Simulation summary

vacancy-ordered double perovskite Cs₂I₆Pd (-1% uniaxial strain along [110]) was studied in DFT (PBEsol), where its E(ε) − E(0) equals -0.038 meV atom⁻¹ and its uniaxial tensile stress (negative in compression) equals -0.059 GPa.
rhombohedral InN₂Sc (space group #166) (+5.4% shear strain between [0001] and [1-100]) was studied in DFT (r2SCAN), where its E(ε) − E(0) equals 10.03 meV atom⁻¹ and its shearing stress equals 4.929 GPa.